{"compound": "I-42d CdSnAs2 (100) grown on I-42d CuAlTe2 (001), fit 2", "method": "HSE06", "remark": "not checked against measurements", "VBM of CdSnAs2 relative to CuAlTe2 [eV]": -0.30, "CBM of CdSnAs2 relative to CuAlTe2 [eV]": -2.22}
{"compound": "F-43m InAs (100) grown on R-3m CaGa2As2 (11-20)", "method": "r²SCAN+rVV10 with HSE06 band edges", "VBM of InAs relative to CaGa2As2 [eV]": -1.11, "CBM of InAs relative to CaGa2As2 [eV]": -1.22}
{"compound": "F-43m ZnSe (111)A grown on P-6m2 InSe (0001)", "method": "r²SCAN+rVV10 with HSE06 band edges", "VBM of ZnSe relative to InSe [eV]": 0.63, "CBM of ZnSe relative to InSe [eV]": 1.87}
{"compound": "F-43m ZnTe (100) grown on I-42d CdSnAs2 (100), fit 3", "method": "r²SCAN+rVV10 with dielectric-dependent hybrid r²SCAN band edges", "remark": "not checked against measurements", "VBM of ZnTe relative to CdSnAs2 [eV]": -0.60, "CBM of ZnTe relative to CdSnAs2 [eV]": 1.52}
{"compound": "I41/amd TiO2(101) on F-43m CdSe(110)", "method": "r²SCAN+rVV10 with HSE06 band edges", "VBM of TiO2 relative to CdSe [eV]": -2.43, "CBM of TiO2 relative to CdSe [eV]": -0.22}
{"compound": "P-3m1 CaCd2Sb2 (0001) grown on I4/mmm Ba2ZnN2 (101)", "method": "r²SCAN+rVV10 with HSE06 band edges", "VBM of CaCd2Sb2 relative to Ba2ZnN2 [eV]": 0.79, "CBM of CaCd2Sb2 relative to Ba2ZnN2 [eV]": 0.19}
{"compound": "C2/c K2PaF7 (11-1) grown on I-42m Cu2WS4 (001)", "method": "r²SCAN+rVV10 with HSE06 band edges", "VBM of K2PaF7 relative to Cu2WS4 [eV]": -3.06, "CBM of K2PaF7 relative to Cu2WS4 [eV]": 0.56}
{"compound": "P4mm BaTiO3(110) on P41212 SiO2(100)", "method": "r²SCAN+rVV10 with HSE06 band edges", "VBM of BaTiO3 relative to SiO2 [eV]": 1.52, "CBM of BaTiO3 relative to SiO2 [eV]": -2.75}